Calculated properties

- tetragonal WSiO4 (I-4m2): DFT-PBEsol cell volume V 128.9 Å³, number of atoms in the cell 12
- K4CdP2 (R-3m): r2SCAN+rVV10 unit-cell volume (hexagonal axes, Z = 3) 742.4 Å³
- FeSi-type ruthenium monosilicide: DFT-PBEsol unit-cell volume 103.0 Å³, number of atoms in the cell 8
- rhombohedral Ti3VTe8 (R-3m): rev-vdW-DF2 volume of the conventional unit cell (hexagonal axes, 36 atoms) 971.3 Å³